Within PBEsol, MgKN₃O₆ [R3] (remark: without LO-TO splitting) is found to have a top optical phonon of 1382 cm-1.
Strontium substituting for hafnium neighboring tungsten substituting for hafnium (Sr_Hf–W_Hf) in ordered Hf₀.₅Zr₀.₅O₂ [Pc] (atomically ordered alloy) was studied in PBE0 (remark: the host may rearrange around Sr_Hf–W_Hf(+3); the host may rearrange around Sr_Hf–W_Hf(+2)), where its transition level above valence band (+3/+2) equals 0.81 eV.
Within PBEsol, GaMn₂LiO₄ [I-42m] (remark: not the ground state; without LO-TO splitting) is found to have a top optical phonon of 597 cm-1.
Within r²SCAN, the (20-21) surface of Tc3Ni [P63/mmc] (no spin) is found to have a surface energy of 3.1 J/m2.
Co₂YSr₃O₈ [Pm] was studied in r2SCAN+U, where its field gradient Vzz (Y) equals -7.64 ×10²¹ V/m² and its field gradient's asymmetry (Y) equals 0.24.
P4/mmm MnPt (001)/Pbam Bi₂Al₄O₉ (001) was studied in r2SCAN+rVV10, where its shortest distance across equals 2.14 Å and its interface dipole equals 1.13 eV.
Within r²SCAN, Ti₄Zr₃ [P6₃/m] is found to have a field gradient Vzz (Zr) of 7.63 ×10²¹ V/m², a field gradient's asymmetry (Zr) of 0.12, a quadrupole coupling size (Zr) of 32.5 MHz and a highest NQR line (Zr) of 9.71 MHz.
AcSm₂K₃Se₆ [C2/m] was studied in r2SCAN+rVV10, where its volume equals 31 Å³/atom.
Within r2SCAN+rVV10, Na2LiGaI4 [P2/m] is found to have a calculated band gap of 3.1 eV.
CaGe₂B₂O₆ [R-3] was studied in HSE06, of the electrons alone, at long wavelengths, where its birefringence equals 0.122 and its refractive index equals 1.745.
MnZnTl₂F₆ [Fm-3m] was studied in r2SCAN+U, where its electron density of states mass equals 0.52 m_e, its effective density of conduction states at 300 K equals 9.5e+18 per cm³, its distance to the next conduction band of its spin equals 0.21 eV, its hole mass equals 1.7 m_e, its hole density of states mass equals 3.1 m_e and its effective density of valence states at 300 K equals 1.4e+20 per cm³.
Within r²SCAN, In₃RhMg₁₂ [P4/mmm] is found to have a permittivity at 633 nm (ε1) of -23 and a permittivity at 633 nm (ε2) of 17.